We ran r²SCAN on PtGa2Al8 in C2/m, no. 12 and found that its energy above the convex hull is 137 meV/atom, its crystal binding energy relative to isolated atoms is 3.81 eV per atom, its density of states at the Fermi level is 0.28 per eV per atom, its band value of the electronic specific heat coefficient is 7.2 mJ/(mol K²), its calculated density is 4.83 g/cc and its energy of formation including the spin-orbit interaction is -0.162 eV per atom. We ran r²SCAN on Ta4FeC2 in Cmcm, no. 63 and found that its energy above the convex hull is 104 meV/atom, its crystal binding energy relative to isolated atoms is 7.88 eV per atom, its density of states at the Fermi level is 0.42 per eV per atom, its band value of the electronic specific heat coefficient is 6.93 mJ/(mol K²), its calculated density is 14.35 g/cc and its energy of formation including the spin-orbit interaction is -0.499 eV per atom. We ran r²SCAN on TaRh5Al4 in P4/mmm and found that its energy above the convex hull is 0.0 meV/atom, its crystal binding energy relative to isolated atoms is 6.00 eV per atom, its density of states at the Fermi level is 0.26 per eV per atom, its band value of the electronic specific heat coefficient is 6.1 mJ/(mol K²), its calculated density is 9.77 g/cc and its energy of formation including the spin-orbit interaction is -1.047 eV per atom. When Ag5Zn2Al in Pbam, no. 55 is calculated with r²SCAN, the energy above the convex hull is 28 meV/atom, the crystal binding energy relative to isolated atoms is 2.64 eV per atom, the density of states at the Fermi level is 0.24 per eV per atom, the band value of the electronic specific heat coefficient is 4.48 mJ/(mol K²) and the calculated density is 8.98 g/cc.